First-principles data

Ba2NiPaO6 (Fm-3m)
functional: r2SCAN+U
unscreened Drude plasma energy: 2.32 eV
lowest plasmon energy ħω_pl: 1.31 eV
optical transparency window width ΔE above the plasmon: 0.00 eV
solar energy absorption of an opaque layer: 78 %
daylight transmittance of a 10 nm film: 95 %
average interband dielectric loss factor ε″ over the 800–2500 nm band: 2.6

BeCdSn2P4 (I-4, #82)
functional: PBEsol, with the gap widened to HSE06's
ε∞ (scissor-corrected to the HSE06 gap): 10.1
static dielectric constant with the band gap corrected to the HSE06 value: 12.4